Simulation summary

AuKTe2 in P4/mbm (element: K) was studied in PBEsol, harmonic, at constant volume, where its PBEsol harmonic phonon heat capacity CV at 298 K equals 97.6 J/(mol K).
Measurements on Li2TiO3 (C2/c) find a heat capacity of 109.65 J/(mol K) (298 K). Within PBEsol, harmonic, at constant volume, β-Li2TiO3 in C2/c is found to have a PBEsol harmonic phonon heat capacity CV at 298 K of 112.2 J/(mol K).
half-Heusler PtTiGe (element: Ge) was studied in PBEsol, harmonic, at constant volume, where its PBEsol harmonic phonon heat capacity CV at 298 K equals 69.3 J/(mol K).
PbSc2Te in P-6m2 was studied in PBEsol, harmonic, at constant volume, where its PBEsol harmonic phonon heat capacity CV at 298 K equals 95.6 J/(mol K).
Within PBEsol, harmonic, at constant volume, BiCaO2Cl in I4mm is found to have a PBEsol harmonic phonon heat capacity CV at 298 K of 108.0 J/(mol K).
Within PBEsol, harmonic, at constant volume, AcNaPo2 in R-3m (element: Na) is found to have a PBEsol harmonic phonon heat capacity CV at 298 K of 98.4 J/(mol K).
CuLuO2 in R-3m (element: Cu) was studied in PBEsol, harmonic, at constant volume, where its PBEsol harmonic phonon heat capacity CV at 298 K equals 81.6 J/(mol K).
Within PBEsol, harmonic, at constant volume, CdCN2 in R-3m is found to have a PBEsol harmonic phonon heat capacity CV at 298 K of 70.0 J/(mol K).
Within PBEsol, harmonic, at constant volume, HgNdCsSe3 in Cmcm is found to have a PBEsol harmonic phonon heat capacity CV at 298 K of 146.4 J/(mol K).
Within PBEsol, harmonic, at constant volume, TiLaLiO4 in I-4 is found to have a PBEsol harmonic phonon heat capacity CV at 298 K of 132.3 J/(mol K).
Ra2SrCl6 in Immm was studied in PBEsol, harmonic, at constant volume, where its PBEsol harmonic phonon heat capacity CV at 298 K equals 217.8 J/(mol K).
IrTaGe in F-43m (element: Ge) was studied in PBEsol, harmonic, at constant volume, where its PBEsol harmonic phonon heat capacity CV at 298 K equals 70.5 J/(mol K).
CsYMgTe3 in Cmcm (element: Cs) was studied in PBEsol, harmonic, at constant volume, where its PBEsol harmonic phonon heat capacity CV at 298 K equals 144.6 J/(mol K).
Within PBEsol, harmonic, at constant volume, Pt3Rb2Se4 in Fmmm (element: Rb) is found to have a PBEsol harmonic phonon heat capacity CV at 298 K of 216.0 J/(mol K).
InYBa2O5 in Ima2 was studied in PBEsol, harmonic, at constant volume, where its PBEsol harmonic phonon heat capacity CV at 298 K equals 193.5 J/(mol K).
Experimentally, Co2P (Pnma) has a heat capacity of 64.8 J/(mol K) (298 K). Within PBEsol, harmonic, at constant volume, Co2P in Fm-3m is found to have a PBEsol harmonic phonon heat capacity CV at 298 K of 63.0 J/(mol K).
CuNaO2 in Cmcm was studied in PBEsol, harmonic, at constant volume, where its PBEsol harmonic phonon heat capacity CV at 298 K equals 78.8 J/(mol K).
Cs4UO5 in I4/m was studied in PBEsol, harmonic, at constant volume, where its PBEsol harmonic phonon heat capacity CV at 298 K equals 223 J/(mol K).
Within PBEsol, harmonic, at constant volume, Th3Li2K2P4 in P3m1 (element: K) is found to have a PBEsol harmonic phonon heat capacity CV at 298 K of 250 J/(mol K).
ScTlSe2 in R-3m (element: Tl) was studied in PBEsol, harmonic, at constant volume, where its PBEsol harmonic phonon heat capacity CV at 298 K equals 96.4 J/(mol K).
InNi2SbO6 in R3 was studied in PBEsol, harmonic, at constant volume, where its PBEsol harmonic phonon heat capacity CV at 298 K equals 196 J/(mol K).
Within PBEsol, harmonic, at constant volume, CdAu2Sm2 in P4/mbm is found to have a PBEsol harmonic phonon heat capacity CV at 298 K of 123.0 J/(mol K).
PdHf2Ge2 in I4/mmm (element: Ge) was studied in PBEsol, harmonic, at constant volume, where its PBEsol harmonic phonon heat capacity CV at 298 K equals 119.5 J/(mol K).
SnHgAg2S4 in I-4 was studied in PBEsol, harmonic, at constant volume, where its PBEsol harmonic phonon heat capacity CV at 298 K equals 186.4 J/(mol K).
NaPdH2 in P4/mmm was studied in PBEsol, harmonic, at constant volume, where its PBEsol harmonic phonon heat capacity CV at 298 K equals 63.6 J/(mol K).
BiSBr in Pnma was studied in PBEsol, harmonic, at constant volume, where its PBEsol harmonic phonon heat capacity CV at 298 K equals 71.7 J/(mol K).
Within PBEsol, harmonic, at constant volume, GaBiO3 in Cm is found to have a PBEsol harmonic phonon heat capacity CV at 298 K of 100.5 J/(mol K).
Within PBEsol, harmonic, at constant volume, MnTbN2 in P4/mmm is found to have a PBEsol harmonic phonon heat capacity CV at 298 K of 77.6 J/(mol K).
ZnAuPm2 in P4/mmm was studied in PBEsol, harmonic, at constant volume, where its PBEsol harmonic phonon heat capacity CV at 298 K equals 98.0 J/(mol K).
TlRh6Ca4P6 in Im-3m was studied in PBEsol, harmonic, at constant volume, where its PBEsol harmonic phonon heat capacity CV at 298 K equals 386 J/(mol K).
Within PBEsol, harmonic, at constant volume, HgSrSbH in P-3m1 (element: Sr) is found to have a PBEsol harmonic phonon heat capacity CV at 298 K of 83.2 J/(mol K).
Within PBEsol, harmonic, at constant volume, LiSi8 in P-6m2 is found to have a PBEsol harmonic phonon heat capacity CV at 298 K of 185.4 J/(mol K).